First-principles data

SrLa2YS4 (P2/m); r²SCAN; unit cell volume 197.4 Å³; number of formula units Z 1
δ-WN (P-6m2); PBEsol; unit cell volume 20.20 Å³; number of formula units Z 1
CaPdCl5 (C2/c, monoclinic); PBEsol; unit-cell volume (28 atoms) 697.0 Å³; volume per atom 24.89 Å³
vacancy-ordered double perovskite Cs2MoCl6 (Fm-3m, cubic); PBE; unit cell volume (Z = 4) 1194 Å³; volume per atom 33.16 Å³
CsV3NbO9 (Pmn21, orthorhombic); PBE+U; volume of the conventional unit cell 381.6 Å³; number of formula units Z 2; volume per atom 13.63 Å³
LiTiPtGa (F-43m, cubic); r²SCAN; unit-cell volume 231.2 Å³; number of formula units Z 4; volume per atom 14.45 Å³
PbHf2O6 (P42/mnm, tetragonal); r²SCAN; unit-cell volume (18 atoms) 235.3 Å³
ε-FeSi-type NiSi; r²SCAN; unit cell volume (8 atoms) 88.99 Å³; volume per atom 11.12 Å³
Na2Sn5Bi (I4/mmm, tetragonal); MACE-MPA-0 (machine-learned potential); unit-cell volume (16 atoms) 435.1 Å³
CrB3 (R-3m, rhombohedral); PBEsol; unit-cell volume (hexagonal axes) 175.4 Å³; number of formula units Z 6; volume per atom 7.307 Å³
BaSc2Sn3 (C2/m, monoclinic); r²SCAN; cell volume V 2259 Å³; number of formula units Z 12
CsAlSi (P63/mmc, hexagonal); r2SCAN+rVV10; unit cell volume (Z = 2) 193.4 Å³
ScInGaN3 (C2/c); r²SCAN; volume of the unit cell 269.2 Å³; number of atoms in the cell 24
Na2TlPS4 (I-42m, tetragonal); LDA; conventional cell volume (Z = 2) 367.0 Å³
Cd2HgO3 (R-3m); PBEsol; unit cell volume (hexagonal axes) 268.8 Å³; number of formula units Z 3
HgICl (Pmmn, orthorhombic); rev-vdW-DF2; unit-cell volume 202.7 Å³; number of formula units Z 2
SrNbF6 (Fm-3m); LDA; unit cell volume 642.7 Å³; number of atoms in the cell 32
Au3Cu7 (C2/m, monoclinic); PET-OMat-S (machine-learned potential); unit cell volume (Z = 2) 274.3 Å³
Ca2Pt2In (C2/c, monoclinic); r²SCAN; unit-cell volume 452.8 Å³; number of atoms in the cell 20
Co2NiSi6 (P-3m1, trigonal); PET-OMat-S (machine-learned potential); cell volume V (9 atoms) 116.0 Å³; volume per atom 12.89 Å³
C15 NbCo2; SCAN; unit cell volume 294.1 Å³; number of atoms in the cell 24
Nb5W3 (P4/mmm); r²SCAN; volume of the conventional unit cell 136.8 Å³; number of atoms in the cell 8; volume per atom 17.10 Å³
RhPS (P213); PET-OMAD-S+D3(BJ) (machine-learned potential); unit cell volume (12 atoms) 172.2 Å³
InGaSbAs (Cm, monoclinic); LDA; conventional cell volume (24 atoms) 666.7 Å³
BiMnO3 (Pna21, orthorhombic); r²SCAN; unit-cell volume (20 atoms) 243.2 Å³; volume per atom 12.16 Å³
Mg2Cd2S3Se (R3m, rhombohedral); HSE06; volume of the unit cell (hexagonal axes) 598.0 Å³; number of formula units Z 3
Au3TaSe3S (R3m, rhombohedral); r²SCAN; unit cell volume (hexagonal axes, Z = 3) 660.1 Å³
PbCe2ThGe4O16 (P1, triclinic); r²SCAN; cell volume V 290.4 Å³; number of atoms in the cell 24; volume per atom 12.10 Å³
Yb (Fm-3m, cubic); r²SCAN; volume of the conventional unit cell (4 atoms) 140.5 Å³
HfNiGa (P-62m, hexagonal); MACE-MPA-0 (machine-learned potential); unit cell volume (Z = 3) 139.2 Å³
InAlAsSb (R3m); PBE; volume of the unit cell (hexagonal axes) 354.5 Å³; number of formula units Z 3
HfSiN2O (Cm, monoclinic); PBE; volume of the unit cell 288.2 Å³; number of formula units Z 4